DFT results

C₁₉H₁₄IN [P1̄, no. 2] was studied in HSE06 hybrid DFT, where its theoretical energy gap equals 3.02 eV. Within r2SCAN+rVV10, La₃YSe₆ [P2₁/c, no. 14] is found to have an average net Bader charge per La atom of 1.87 e, an average net Bader charge per Y atom of 1.96 e and an average net Bader charge per Se atom of -1.26 e.